DFT results

Crystal; Symmetry; System; Functional; Remark; Result
GeS (germanium monosulfide); P21/m; Cl dopant on a S site; r²SCAN+rVV10 with HSE06 band edges; The perfect crystal gains by a distortion that a defect or a carrier set off in another calculation, so it is probably unstable at 0 K, and these numbers are for the undistorted form; "donor level (+1/0) above Ev 0.46 eV; donor ionization energy (+1/0) 0.01 eV"
Sr4SeS3; C2/m; -; r²SCAN+rVV10; -; "Se-site Vzz 0.89 ×10²¹ V/m²; EFG asymmetry parameter η at the Se site 0.72"